[PET-OMat-S (machine-learned potential)] BaFe2S4 in I4/m: unit-cell volume (Z = 2) = 304.7 Å³
[rMS-RPBEl] CuAu-ordered copper indium sulfide in P-4m2, No. 115: cell volume = 86.82 Å³, number of formula units Z = 1